Calculated properties

1. Ca3Ga2Si2 [Immm]: G0W0 from HSE06 with spin-orbit coupling E_inv (G0W0, negative for inverted bands) -0.84 eV, classification margin from one-shot GW 0.30 eV
2. rhombohedral TlBiSe2 [No. 166]: G0W0 from HSE06 with spin-orbit coupling E_inv (G0W0, negative for inverted bands) 0.07 eV, classification margin from one-shot GW 0.07 eV
3. hexagonal HfPdGe [No. 186]: G0W0 from HSE06 with spin-orbit coupling E_inv (G0W0, negative for inverted bands) -0.53 eV, classification margin from one-shot GW 0.53 eV, persistent inversion energy in the single-shot GW approximation 0.00 eV
4. orthorhombic Y2GaAs [No. 63]: G0W0 from HSE06 with spin-orbit coupling E_inv (G0W0, negative for inverted bands) -0.41 eV, classification margin from one-shot GW 0.00 eV